Within r2SCAN with HSE06 band edges, Ba vacancy in BaSnSi3O9 in P-6c2 (remark: further charges may be stable) is found to have a number of unpaired electrons per defect of charge -1 of 1 and a number of unpaired electrons per defect of charge -2 of 0.00. Within hybrid DFT (HSE06), Sc$_{6}$Cu$_{2}$ZnAg$_{3}$ in I4mm is found to have a volume of 19.1 A^3/atom. Within a dielectric-dependent hybrid+SOC, the β-AlIn$_{x}$Ga$_{1-x}$O$_{3}$ (x = 0.5)/β-Ga$_{2}$O$_{3}$ heterojunction grown on β-Al$_{0.25}$Ga$_{1.75}$O$_{3}$($\bar{2}$01) is found to have a conduction-band offset (second layer minus the first layer) of -0.248 eV, a calculated energy gap of the first layer of 5.113 eV and a calculated energy gap of the second layer of 5.118 eV. Y2Zn2Al in P4/mbm was studied in DFT (r2SCAN), where its calculated VBM–CBM gap equals 0.00 eV. Within DFT (r2SCAN), the (110) Ba$_{2}$GeAs$_{2}$ surface in P2$_{1}$/c is found to have a surface energy γ of 0.52 J/m2. Within DFT (r2SCAN), K$_{3}$Gd(BH$_{4}$)$_{6}$ in P2$_{1}$/c is found to have a spontaneous magnetization of 0.23 T. the TiB (101)–Li (110) interface was studied in r2SCAN+rVV10, where its ideal work of separation equals 2.54 J/m2, its adhesion work (no more than twice the surface energy of the metal) equals 1.10 J/m2, its contact angle θ equals 0 degrees and its interfacial separation equals 1.35 Å. MgMnMo$_{2}$N$_{4}$ in P2/c (300 K) was studied in DFT (r2SCAN), where its median group velocity of heat-carrying phonons along the direction of highest thermal conductivity equals 3.3 km s⁻¹ and its median τ$_{ph}$ (heat carriers, highest-κ direction) equals 7.0 ps. Within r2SCAN+rVV10 with HSE06 band edges, $\mathrm{Ga_{Ag}}$ in Ag$_{2}$GaAlTe$_{4}$ in I$\bar{4}$ (Wyckoff position 2a at (0, 0, 0), chemical potentials most favourable to the defect) (remark: further charges may be stable) is found to have a defect formation energy of the +2 charge state for E$_{F}$ at the valence band edge of -0.01 eV, a defect formation energy of the +1 charge state for E$_{F}$ at the valence band edge of 0.66 eV and a defect formation energy of the 0 charge state for E$_{F}$ at the valence band edge of 1.31 eV. LiB$_{6}$C in Amm2 (600 K) was studied in DFT (r2SCAN), where its third- to second-order force ratio F$_{3}$/F$_{2}$ in percent at classical thermal displacements equals 17, its percentage contribution of four-phonon processes to the scattering of heat-carrying phonons equals 8 and its tunnelling contribution as a percentage of thermal conductivity equals 5. Within DFT (r2SCAN), Ti2Nb2In in C2/m is found to have a Ti 3d PDOS per atom integrated over occupied states of 2.8, a Ti 3d-band center vs. E$_{F}$ (occupied states) of -1.26 eV, a Nb 4d PDOS per atom integrated over occupied states of 4.3, a Nb 4d-band center vs. E$_{F}$ (occupied states) of -1.65 eV, an In 5s PDOS per atom integrated over occupied states of 1.1 and an In 5s-band center vs. E$_{F}$ (occupied states) of -6.28 eV. Within r2SCAN+U, RbCrSnO$_{4}$ in Pm is found to have a ΔE$_{f}$ of -2.07 eV/atom. Within DFT (r2SCAN), Pd$_{5}$SbTe in P4/mmm is found to have a R(450 nm) of 39 %, a R(550 nm) of 45 %, a R(633 nm) of 56 % and a R(650 nm) of 57 %. Within r2SCAN and PBEsol+U, Er$_{3}$BeCrS$_{7}$ in P6$_{3}$ is found to have a highest thickness-shear piezoelectric coupling K² of 1.1 %, a highest e$_{31}$,f under substrate clamping of 0.51 C/m2 and a max. energy harvesting FoM of 1.8 GPa. Within r2SCAN+rVV10, La$_{5}$As$_{4}$Se in Immm is found to have a density of states at the Fermi level of 0.23 per eV per atom. Within DFT (r2SCAN), neutral $\mathrm{Se_{Ge}}$ in Y$_{6}$Ge$_{2}$As$_{3}$Se in P$\bar{1}$ (36 atoms/cell) is found to have an avg. 1NN radial relaxation around the defect (+ outward, − inward) of 0.043 Å and a maximum host-atom displacement Δr$_{max}$ of 0.092 Å. RbZn$_{2}$(BO$_{3}$)Br$_{2}$ in R32 was studied in r2SCAN shifted to the HSE06 gap, where its n(E ⊥ c) at 589 nm equals 1.61 and its index of refraction for c-polarized light (589 nm) equals 1.66. Within DFT-PBEsol, C$_{2}$N$_{2}$O in Cmce (remark: doubtful) is found to have a harmonic mean of the directional hole effective masses of 2.335 m₀. K$_{2}$AgMgF$_{6}$ in P4/mmm was studied in DFT (r2SCAN), where its calculated VBM–CBM gap equals 0.27 eV. Within PET-OMat-S (machine-learned potential), In$_{4}$AsSb$_{3}$ in Pmm2 is found to have a ΔE$_{f}$ of -0.14 eV/atom. InSb$_{2}$Al$_{2}$P$_{5}$ in C222$_{1}$ was studied in optPBE-vdW (remark: doubtful: it includes the strain energy of another functional's geometry), where its ΔE$_{f}$ equals -0.05 eV/atom. Neutral $\mathrm{V_{O}}$ (next to 2 Al and 1 Sn) in Al$_{2}$SnO$_{5}$ in Cmcm (48 atoms/cell) was studied in DD-PBE0, where its calculated widest DOS gap near the Fermi level E$_{F}$ equals 5.218 eV and its calculated E$_{LUMO}$ − E$_{HOMO}$ equals 5.218 eV. Mobile electrons in Li$_{3}$B$_{7}$O$_{12}$ in P$\bar{1}$ was studied in HSE06+SOC, where its Seebeck coefficient S at T = 300 K and doping concentration 1e+18 cm⁻³ equals -454 uV/K, its Seebeck coefficient S at T = 300 K and doping concentration 1e+19 cm⁻³ equals -260 uV/K, its Seebeck coefficient S at T = 300 K and doping concentration 1e+20 cm⁻³ equals -96 uV/K and its Seebeck coefficient S at T = 300 K and doping concentration 1e+21 cm⁻³ equals -22 uV/K. Within PET-OMat-S (machine-learned potential), Ca5LaN4 in C2/m is found to have a lowest zone-center optical phonon frequency (negative if imaginary) of 80.14 1/cm. Within DFT (r2SCAN), Zn$_{3}$Ga in P2$_{1}$/m is found to have a lightness (L*) of 90, an a* of 1, a CIELAB b* of -3 and a CIE 1976 a,b chroma of 3. CoFeS$_{3}$ in Cmc2$_{1}$ was studied in DFT (r2SCAN), where its volume equals 13.4 A^3/atom. Within r2SCANh, VS in P2$_{1}$/m is found to have a largest local moment of 2.46 μB, a spontaneous magnetization of 0.00 T and an energy change from FM to the most stable non-FM ordering of -168 meV per magnetic atom. Within r2SCAN+rVV10, Hg$_{2}$Cr$_{2}$O$_{8}$·H$_{2}$O in C2/c is found to have an n-type DOS effective mass of 8.4 m₀, a N$_{C}$ (300 K) of 6.1e+20 cm^-3, an energy separation to the next conduction band of 0.04 eV, a m$_{h}$ of 4.8 m₀, a density-of-states mass m$_{d}$* for holes of 7.9 m₀ and a valence band effective density of states N$_{v}$ at 300 K of 5.6e+20 cm^-3. Within r2SCAN+rVV10 with HSE06 band edges, $\mathrm{V_{Bi}}$ in BiPS$_{4}$ in Ibca (Wyckoff 8e, x = 0, y = 0.25, z = 0.36) (remark: further charges may be stable) is found to have a zero-phonon line for hole capture in charge state 0 of 1.47 eV and a structural relaxation energy after a defect of charge 0 captures a hole of 1.20 eV. Sc$_{6}$Sb$_{3}$TeSe$_{2}$ in C2/m was studied in DFT (r2SCAN), where its lightness (L*) equals 65, its a* equals 0.00, its CIELAB b* equals -3 and its CIE 1976 a,b chroma equals 3. V$_{6}$WCr$_{2}$ in P$\bar{1}$ was studied in DFT (r2SCAN), where its V$_{zz}$(W) equals 2.62 ×10²¹ V/m², its asymmetry parameter of the electric field gradient at W equals 0.88, its V$_{zz}$(Cr) equals -0.55 ×10²¹ V/m², its asymmetry parameter of the electric field gradient at Cr equals 0.93, its magnitude of C$_{Q}$(Cr) equals 1.99 MHz and its position of the highest-frequency peak in the chromium NQR spectrum equals 1.13 MHz. Within r2SCAN+rVV10, Pd$_{2}$RhSe$_{6}$ in C2/m is found to have a ΔE$_{f}$ of -0.33 eV/atom.